With DFT-HSE06, we obtain for As substituting for Se (site 1 of 3) in Be2ZnSe3 (Cc) (1 in 18) a calculated largest gap near EF of 2.485 eV, a calculated energy gap between occupied and unoccupied states of 0.707 eV, a net magnetic moment of the simulation cell (spin only) of 1 μ_B and a highest spin magnetic moment among all atomic sites of 0.278 μ_B. Calculations on K2ScNp3O12 (#166) with DFT-r2SCAN yield a shortest Np–O bond length of 1.92 Å, a shortest Sc–O bond length of 2.09 Å and a shortest K–O bond length of 3.09 Å. Calculations on weberite-type Gd3NbO7 (#63) with DFT-r2SCAN yield a saturation magnetic polarisation Js of 0.55 T. With EAM (force field), we obtain for TaW5Ti2 (#139) a lowest optical phonon frequency at Γ (imaginary shown as negative) of 100.7 cm^-1. With r2SCAN with HSE06's shift, we obtain for amorphous Ge22As20Se29Te29 (remark: a learned potential made the glass; this method failed a lab check: Tauc gap, between like materials) a calculated Tauc gap energy ET of 0.908 eV. With r2SCAN+rVV10 shifted to the HSE06 gap, we obtain for C4H14B5NO11 (#2) a direct absorption onset at α = 1 μm⁻¹ of 7.39 eV, a calculated optical absorption onset relative to Eg of 0.36 eV, a direct absorption onset at α = 10 μm⁻¹ of 9.11 eV, a direct-transition absorption coefficient α(589 nm) of 0.00 per μm and an ideal solar cell efficiency for a 0.5 μm thick absorber with direct absorption only of 0.0 %. With r2SCAN+rVV10, we obtain for Ag3TeS3I (#160) a hull distance of 21 meV per atom, an atomization energy per atom of 2.95 eV/atom, a crystallographic density Dx of 5.37 g/cc and a formation energy with SOC of -0.102 eV/atom. Calculations on V10Si6P (P-31m) with DFT-r2SCAN yield a bulk modulus B of 198 GPa. Calculations on the (110) surface of Nb5Bi (Cmmm) (ending in Nb over Nb, Nb, Nb and Nb and, on the other side, ending in Bi over Nb) with DFT-r2SCAN yield a surface energy averaged over both terminations of 1.81 J m⁻² and an average tensile surface stress (τ11 + τ22)/2 of 3.3 N/m. Calculations on HgCdGeO4 (Cmcm) with DFT-r2SCAN yield a mh* along c of 1.3 mₑ, a hole eff. mass (a direction) of 1.7 mₑ and a b-axis hole effective mass of 8.9 mₑ. With DFT-r2SCAN, we obtain for MgNiZn11 (#12) an unscreened plasma energy of the conduction electrons of 6.08 eV, an unscreened plasma energy (minimum over polarisation directions) of 5.60 eV, a first (lowest) plasmon energy of 12.26 eV, a plasmonic FOM (−Re ε/Im ε) at 633 nm of 0.65, a solar absorptance αs (opaque) of 24 % and a T_lum (film thickness 10 nm) of 15 %. Calculations on ZnNi2AsO6 (P1) with r2SCAN+U yield an electron effective mass mn* (density of states) of 10 mₑ, a conduction-band effective DOS at room temperature of 8e+20 cm⁻³, an E(next same-spin CB) − E(lowest CB) of 1.77 eV, a mh of 6.6 mₑ, a hole DOS effective mass of 9.0 mₑ and an effective valence band density of states (300 K) of 6.8e+20 cm⁻³. Calculations on NiAs2O4 (#135) with r2SCAN+U yield a bulk-to-shear modulus ratio of 2.35, a longitudinal speed of sound of 4.91 km s⁻¹, a shear wave velocity of 2.55 km s⁻¹, a Debye sound velocity vD of 2.86 km s⁻¹, a θD of 355 K and a κ_min of 0.97 W/(m·K). Calculations on Sc2CuAgO4 (P-6m2) with DFT-PBEsol yield a Hill-averaged shear modulus GH of 42.85 GPa, a Young's modulus (Voigt–Reuss–Hill average) of 116.8 GPa, a C11 of 213.2 GPa, a C12 of 69.80 GPa and a C13 of 98.85 GPa. With r2SCAN+rVV10, we obtain for Li2BaSiSe4 (I-42m) (at 300 K) a percentage ratio of third-order to harmonic forces under classical thermal sampling of 18, a percentage contribution of four-phonon processes to the scattering of heat-carrying phonons of 7 and a percentage of lattice thermal conductivity from wave-like tunnelling of 3. Calculations on Sr2Ni2Si5Ge (#38) (at 4 gigapascals) with DFT-r2SCAN yield a lowest optical phonon frequency at Γ (imaginary shown as negative) of 113.9 cm^-1. Calculations on In3GeO6 (#36) with r2SCAN + spin-orbit coupling (remark: The undoped crystal's own electrons and holes change the coefficient by 10 μV/K or more up to 10²¹ per cm³ at 300 K, up to 10²¹ at 600 K and up to 10²¹ at 900 K, and the second set's often at heavier doping and lower temperature too. Those values, of which some even have their sign reversed, hang on the overlap, and on giving electrons and holes the same relaxation time. r2SCAN can close a real gap. HSE06 gives these bands no gap) yield an undoped electrical conductivity over relaxation time at room temperature of 190 ×10¹⁸ per Ω m s, an undoped electrical conductivity over relaxation time at 600 K of 190 ×10¹⁸ per Ω m s and an undoped electrical conductivity over relaxation time at 900 K of 190 ×10¹⁸ per Ω m s. With DFT-r2SCAN, we obtain for La2Mg4NiCu (#38) an absorption cross section per particle volume (C_abs/V) for a small sphere immersed in water, 400 to 700 nm of 19 μm²/μm³ and an absorption cross section per particle volume (C_abs/V) for a small sphere immersed in water, 700 to 1350 nm of 4.7 μm²/μm³. With SOGGA, we obtain for Sc2CuGa3 (#156) (lattice parameters set to Sc2AuGa3 values) a calculated energy gap of 0.00 eV. Calculations on K3NiO2 (P42/mnm) (-3% biaxial strain in the (110) plane) with MGGAC (remark: doubtful: the average over energy may be far from the value at the Fermi level itself, and can even change the other way) yield a near-Fermi-level density of states (DOS, window half-width ≈ 0.4 eV) of 0.244 states/eV per atom. With r2SCAN+rVV10 with HSE06 band edges, we obtain for O on Cl's site in Rb2PtCl6 (Fm-3m) an unpaired-spin count for q = +1 of 2, an unpaired-spin count for q = 0 of 1 and an unpaired-spin count for q = -1 of 0.00. Calculations on PtAg3 (#221) with DFT-r2SCAN yield a crystallographic density Dx of 12.94 g/cc, an atomization energy per atom of 3.58 eV/atom and a N(EF) of 0.30 per eV per atom. Calculations on Sc2Mo2Ge2C (C2/m) with DFT-r2SCAN yield a 4p-projected electron count per Ge site in the occupied bands of 3.0, a band center ε_4p − EF of occupied Ge states of -3.38 eV, a 2p-projected electron count per C site in the occupied bands of 3.3 and a band center ε_2p − EF of occupied C states of -3.85 eV. Calculations on AlB2-type YB2 (P6/mmm) with DFT-r2SCAN yield a tensile strain at maximum stress of 28 % and a σ_ideal (tension ∥ c) of 37.6 GPa.